Simulation summary

Within r²SCAN, Er5Ge3C in P63/mcm is found to have a ratio of the second-largest to the largest principal plasma energy of 0.39, a total solar absorptance of a smooth, flat surface of 53 %, a luminous transmittance in daylight (10 nm film) of 30 %, a localised surface plasmon Q factor (−ε1/ε2) for 633 nm light of 0.00, a reflectivity R(λ = 633 nm) of 40 % and a reflectance contrast between polarisations at 633 nm of 5 points.

Within GGA-PBEsol, SrMg5Ga2 in Immm is found to have an average DOS within approximately ±0.2 eV of the Fermi level of 0.393 states/eV per atom.